## Zr2HfS2Se4 [P3m1]
r2SCAN+rVV10 results
mass per unit volume: 5.574 g/cm^3
average nearest-neighbour interatomic distance: 2.628 Å
unit-cell parameter a: 3.736 Å
c lattice constant: 18.27 Å
⟨dNN⟩ (Hf site, 6-fold coordination): 2.615 Å

## monoclinic BaCr4S7 [P2_1/c]
DFT-r2SCAN results
phonon free energy at 50 K: 42 meV per atom
phonon free energy at 100 K: 40 meV per atom
phonon free energy at 200 K: 26 meV per atom
phonon free energy at 298 K: 2 meV per atom
phonon free energy at 600 K: -111 meV per atom
phonon free energy at 1000 K: -319 meV per atom

## rhombohedral Ca3SiO5, point defect Al_Si, Wyckoff position 3a (0, 0, 0.66)
r2SCAN with HSE06 band edges results
remark: further charges may be stable; The perfect crystal gains by a distortion that a defect or a carrier set off in another calculation, so it is probably unstable at 0 K, and these numbers are for the undistorted form
free-to-bound emission linewidth at room temperature (electron capture in charge state 0): 0.70 eV

## trigonal NaLi2LuP2 [P-3m1]
DFT-r2SCAN results
ΔHf: -1.05 eV/atom